DFT results

Calculations on Bi4PbTe7 (P-3m1) with r2SCAN+rVV10 yield a Δa/a0 in percent at a ΔV/V0 of 1% of 0.18 and an axial strain εc (%) at a volume strain of 1% of 0.64. Calculations on SnAl2Pd8 (C2/m) with r²SCAN (remark: metallic, and in good metals electrons carry most of the heat) yield a Pugh ratio (K/G) of 3.70, a vl of 4.61 km/s, a transverse elastic wave velocity vt of 2.06 km/s, a Debye-averaged speed of sound of 2.32 km/s, a ΘD of 279 K and a lower limit of lattice thermal conductivity of 0.79 W/(m K). Calculations on FeScC2 (P63/mmc) (double counting: fixed, bands: pbesol, kelvin: 600) with PBEsol+DMFT at 600 K with a fixed double counting yield a relative DMFT spectral weight of the magnetic ions at the poorer gap edge (taken as 0 for no gap or a gap set by a wide band) of 0.00 %. Calculations on ZrNbN (P4/nmm) with AM05 yield a ΔEf of -0.89 eV per atom. Calculations on Bi12Ir4Sr (Im-3) with r2SCAN+rVV10 yield a Re(ε) at 633 nm of 5.6 and an imaginary permittivity ε″ at 633 nm of 33. With HSE06 with spin–orbit coupling, we obtain for hole-type charge carriers in SrF4 (C2/m) a thermoelectric power at 600 K and a carrier density of 1e+18 cm⁻³ of 839 μV K⁻¹, a thermoelectric power at 600 K and a carrier density of 1e+19 cm⁻³ of 640 μV K⁻¹, a thermoelectric power at 600 K and a carrier density of 1e+20 cm⁻³ of 442 μV K⁻¹ and a thermoelectric power at 600 K and a carrier density of 1e+21 cm⁻³ of 248 μV K⁻¹. With r2SCAN+rVV10, we obtain for NbTeSe2 (P2/m) a theoretical Eg of 0.00 eV. With r²SCAN, we obtain for the (10-17) surface of Ba6SnNb4O18 (R-3m) (ending in BaO over O, BaO, BaO and Ba, from the bulk band edges) a surface ionization energy of 4.59 eV. Calculations on AuTi3C (Pm-3m) with r²SCAN yield a λep of 0.20, a relative contribution of the three lowest phonon branches to λ of 18 %, a superconducting critical temperature Tc of 0.00 K, a Tc^aniso of 0.00 K, an electronic heat capacity coefficient renormalised by electron-phonon coupling of 5.1 mJ/(K² mol of formula units) and a total DOS at the Fermi level (both spins) of 0.36 per eV per atom. Calculations on Pu3YCs2O12 (C2/m) with r²SCAN yield an effective hole mass along a direction tilted 26° from the normal to the a–b plane of 3.9 m₀, a hole effective mass along the b axis of 6.5 m₀ and a hole mass 5° off [10−1] of 21 m₀. Calculations on NiTb2BaO5 (Immm) (calculated at 300 K) with r2SCAN+U yield a cubic anharmonic force as a percentage of the harmonic force at classical thermal displacements of 15, a percent 4-phonon contribution to τ⁻¹ of heat-carrying phonons of 12 and a tunnelling contribution as a percentage of thermal conductivity of 13. Calculations on Rh2PbS6 (P-31m) with PBEsol+DMFT yield a largest long-lived d-shell local moment in the paramagnetic state of 0.181 μ_B, a highest instantaneous on-site magnetic moment of the d electrons of 1.234 μ_B and a quasiparticle mass renormalisation of 1.148.